First-principles data

DFT-HSE06 run on PbICl (space group Pnma) finished: theoretical least direct gap = 3.59 eV, theoretical band gap with spin-orbit coupling = 2.77 eV
DFT-r2SCAN run on wadsleyite (Mg2SiO4) (space group Imma) finished: electron density of states mass = 0.41 m_e, effective density of conduction states at 300 K = 6.5e+18 per cm³, distance to the next conduction band = 2.34 eV, hole mass = 2.6 m_e, hole density of states mass = 9.7 m_e, effective density of valence states at 300 K = 7.5e+20 per cm³
DFT-PBEsol run on Na₂SnGeCl₆ (space group R3), -1.5% axial strain in the [1-100] direction finished: theoretical band gap = 2.8 eV
DFT-r2SCAN run on lanthanum nickel zinc carbide La₂NiZnC (space group P4/mmm) finished: volume = 21 Å³/atom
r2SCAN shifted to the HSE06 gap run on Tl2Ag(CO3)2 (space group C2/m) finished: onset of direct absorption at 10 per μm = 1.77 eV, efficiency of an ideal solar cell 0.5 μm thick by direct absorption = 26.8 %
DFT-r2SCAN run on RaZr(AsO₄)₂ (space group C2/m) finished: nearest neighbours (As–O) = 1.66 Å, nearest neighbours (Zr–O) = 2.04 Å, nearest neighbours (Ra–O) = 2.88 Å
PET-OMAD-S (machine-learned potential) run on TiV2TaC4 (space group Pmm2) finished: lowest optical phonon at the zone centre (negative if imaginary) = 129.1 cm⁻¹
DFT-r2SCAN run on delafossite AgRhO2 (space group R-3m), (0001) surface, ending in O over Rh, from the bulk band edges finished: surface ionization energy = 7.3 eV
r2SCAN+rVV10 with HSE06 band edges run on R-3m KLaTe2(10-11) on Fd-3m Si(100), fit 2 finished: valence offset (film less substrate) = -0.599 eV, conduction offset (film less substrate) = 0.244 eV
DFT-PBEsol run on Ca₃BBiO₃ (space group P6₃/mmc) (remark: doubtful: two programs disagree under PBEsol) finished: lowest optical phonon at the zone centre (negative if imaginary) = 47.08 cm⁻¹
DFT-r2SCAN run on KAmO₂(CO₃) (space group P6₃/mmc) finished: electrons per atom (filled shells, K 3p) = 6.0, band centre from the valence band top (filled shells, K 3p) = -13.69 eV, electrons per atom (filled shells, Am 6d) = 1.4, band centre from the valence band top (filled shells, Am 6d) = -5.41 eV, electrons per atom (filled shells, Am 5f) = 6.1, band centre from the valence band top (filled shells, Am 5f) = -2.28 eV
DFT-r2SCAN run on NaCaBr₃Cl₂ (space group Pnma) finished: magnetic moment = 0.0 μB/atom